Computed values

Formula; Space group; Theory; Vibrational free energy (50 K) [meV/atom]; Vibrational free energy (100 K) [meV/atom]; Vibrational free energy (200 K) [meV/atom]; Vibrational free energy (298 K) [meV/atom]; Vibrational free energy (600 K) [meV/atom]; Vibrational free energy (1000 K) [meV/atom]
orthorhombic bismuth oxyfluoride (BiOF); Pnma; r2SCAN+rVV10; 42; 39; 22; -4; -124; -342
w-BN; P63mc; r2SCAN; 159; 159; 158; 156; 132; 58
BPS4; I222; r2SCAN+rVV10; 64; 61; 48; 28; -69; -254
cubic Y₃Au₃Bi₄; I4̄3d; r2SCAN+rVV10; 16; 8; -23; -66; -242; -535
monoclinic double perovskite strontium yttrium niobate; -; r2SCAN; 56; 54; 42; 22; -77; -266
LiNb2O5; Cmcm; r2SCAN; 67; 66; 58; 43; -40; -205
monoclinic Sr₆NiRu₂O₁₂; C2/m; r2SCAN+U; 55; 53; 41; 21; -79; -269
orthorhombic Au₃In; Pmmn; r2SCAN; 11; 0.0; -38; -88; -286; -608
X1-yttrium orthosilicate; -; r2SCAN; 76; 75; 67; 52; -28; -187
Lu₃Ga₅O₁₂ garnet; -; r2SCAN; 67; 66; 57; 41; -45; -213
K2Pb3(CO3)3F2; P63/mmc; r2SCAN+rVV10; 78; 74; 57; 33; -77; -274
Ruddlesden–Popper NaPrTiO₄; -; r2SCAN; 59; 57; 46; 26; -71; -256